Simulation summary

Task: estimate the r²SCAN result for tetragonal NiCaAs2 (space group P4/nmm).
Answer: energy of formation -0.8 eV/atom

Q: What does r2SCAN with HSE06 band edges give for N_O in orthorhombic YOF (space group Pnma)?
A: The transition level above valence band (+3/+2) is 1.39 eV, the transition level below conduction band (+3/+2) is 5.26 eV, the transition level above valence band (0/-1) is 2.38 eV and the transition level below conduction band (0/-1) is 4.28 eV.

Q: What does r2SCAN+rVV10 shifted to the HSE06 gap give for AgPS4 (space group P-1)?
A: The refractive index at long wavelengths is 2.70, the electronic permittivity is 7.30, the refractive index at 589 nm is 3.62, the birefringence at long wavelengths is 0.972, the birefringence at 589 nm is 2.912 and the onset of direct absorption at 1 per μm is 1.58 eV.

Q: What does r2SCAN+rVV10 give for Pb-doped Ta2O5 glass (7 cation % Pb) (remark: a learned potential made the glass)?
A: The density is 7.397 g/cm³, the Young's modulus is 84.660 GPa, the mean coordination of the cations is 5.572, the mean bond length is 1.998 Å and the formation energy is -2.960 eV/atom.

Q: What does MACE-MPA-0 (machine-learned potential) give for orthorhombic La4Ca4Sb3As (space group Amm2) (remark: without LO-TO splitting)?
A: The top optical phonon is 170 cm-1.

Task: estimate the HSE06 result for V_O in ilmenite-type SnCaO3 (remark: further charges may be stable).
Answer: transition level above valence band (+2/+1) 2.76 eV, transition level below conduction band (+2/+1) 2.04 eV, transition level above valence band (+1/0) 2.93 eV and transition level below conduction band (+1/0) 1.87 eV

As measured, Ni0.8Mn0.2 (alloy) has an ordered moment of 0.98 μB (for Mn, 96 K, in 20 kOe field, neutron diffuse scattering) and a saturation moment per atom of 0.43 μB (96 K, at elevated temperature, not extrapolated to 0 K, magnetization).
Task: estimate the revTPSS result for tetragonal Ni4Mn (space group I4/m) (remark: the magnetic order is undecided).
Answer: largest atomic moment 3.17 μB, magnetisation 1.27 T, size of the spin polarisation at Fermi level 64 % and lead of parallel spins over the best other order 1 meV per magnetic atom

Q: What does r²SCAN give for tetragonal PtFeY2C (space group P4/mmm)?
A: The interband ε2 (3 eV) is 11 and the interband ε2 (5 eV) is 6.3.